Task: estimate the r2SCAN+rVV10 result for tetragonal Ni2AgGe (P4/mmm).
Answer: unit cell volume (Z = 1) 51.24 Å³ and volume per atom 12.81 Å³

Task: estimate the PET-OMat-S (machine-learned potential) result for hexagonal NiFe (P-6m2).
Answer: unit cell volume (Z = 1) 22.43 Å³

Task: estimate the rev-vdW-DF2 result for monoclinic silane (C2/c) (remark: doubtful: two programs disagree under rev-vdW-DF2).
Answer: unit cell volume (Z = 4) 250.7 Å³ and volume per atom 12.54 Å³

Q: What does DFT-r2SCAN give for Rh3Cd2Ge (P-3m1)?
A: The unit cell volume is 92.10 Å³ and the number of atoms in the cell is 6.